formula	symmetry	theory	remark	result
InAgTe₂	R3̄m	r²SCAN	-	net magnetic moment per f.u. 0.00 μB
Cr₈Sc₇MgTe₈O₄₈	P1̄	r2SCAN+U	the magnetic order is undecided	net moment 11.00 μB/formula unit
InPNi₂O₆	R3	PBE	-	net magnetic moment 0.05 μB per formula unit
Ru₃Ba₄O₁₀	Cmce	AM05	in its own antiferromagnetic order	net moment per formula unit 0.00 μB
Ra2P	R-3m	r2SCAN+D4	-	magnetic moment 0.00 μB/formula unit
FeIrSrGe₂	I4̄m2	PBEsol	-	magnetic moment per formula unit 0.45 μB
GaMgCo₂Ir₂Ti₂	P4̄m2	r2SCAN+SOC	another spin order may be lower	net moment per formula unit 1.09 μB
Ta₃Lu₆C₈	P3̄1m	r²SCAN	the magnetic order is undecided	net moment per formula unit 0.91 μB
Nb₂Sn₂O₇	Cmc2₁	HSE06	-	net magnetic moment 0.00 μB per formula unit
LiAsO₃	C2/c	r²SCAN	-	net magnetic moment 0.00 μB/formula unit
Cu3Au-type MnNi₃	-	PBEsol	-	total magnetic moment per formula unit 4.53 μB
AlZn₂	P4/nmm	r²SCAN	-	total magnetic moment 0.00 μB/formula unit
AlZn	P4/mmm	r²SCAN	-	total magnetic moment per formula unit 0.00 μB
Ga₂Sr₂O₅	Ima2	r²SCAN	-	net magnetic moment per f.u. 0.00 μB
Ti₂PbO₆	Pbcn	r2SCAN+rVV10	-	total magnetic moment 0.00 μB per formula unit
RuNiLiGe	Pnma	PBEsol	-	total spin moment per formula unit 0.00 μB
GdPd6Ag	P4/mmm	r²SCAN	the magnetic order is undecided	magnetic moment per formula unit 7.00 μB
wüstite (FeO)	-	r²SCAN	other calculations of this phase find no net moment	net moment 4.00 μB/formula unit
Hf2Si2PSe	P4/nmm	r²SCAN	-	net magnetic moment 0.00 μB per formula unit
Co₂CaH₆	P6/mmm	r²SCAN	-	total spin moment per formula unit 2.48 μB
SnHfCdCuO₆	R3	PBEsol	another spin order may be lower	total spin moment 1.0 μB per formula unit
PdPt4Ni3	P4mm	PBE	another spin order may be lower	total spin moment per formula unit 3.56 μB
TaNi5	P4/mmm	PBEsol	another spin order may be lower	total spin moment 0.92 μB per formula unit
In₂CsSb₃	Pm	r2SCAN+rVV10	-	net moment 0.00 μB/formula unit